Calculated properties

Task: estimate the HSE06 + spin-orbit coupling result for electrons in Sr3LaP3 (P213).
Answer: thermopower at 300 K for a doping level of 1e+18 cm⁻³ -588 μV K⁻¹, thermopower at 300 K for a doping level of 1e+19 cm⁻³ -392 μV K⁻¹, thermopower at 300 K for a doping level of 1e+20 cm⁻³ -209 μV K⁻¹ and thermopower at 300 K for a doping level of 1e+21 cm⁻³ -94 μV K⁻¹

Q: What does r2SCAN+U give for orthorhombic perovskite samarium ferrite?
A: The vibrational Helmholtz free energy at 50 K is 60 meV per atom, the vibrational Helmholtz free energy at 100 K is 58 meV per atom, the vibrational Helmholtz free energy at 200 K is 49 meV per atom, the vibrational Helmholtz free energy at 298 K is 32 meV per atom, the vibrational Helmholtz free energy at 600 K is -59 meV per atom and the vibrational Helmholtz free energy at 1000 K is -235 meV per atom.

Q: What does r2SCAN+rVV10 give for C7H7ClCuNO2 (P21/c)?
A: The hole mass along the a-axis is 18 m₀.

Task: estimate the HSE06 + spin-orbit coupling result for CB electrons in Sr2SnTe3 (Immm).
Answer: maximum PF/τ at 300 K 22 ×10¹⁰ W/(m K² s), maximum PF/τ at 600 K 55 ×10¹⁰ W/(m K² s) and maximum PF/τ at 900 K 89 ×10¹⁰ W/(m K² s)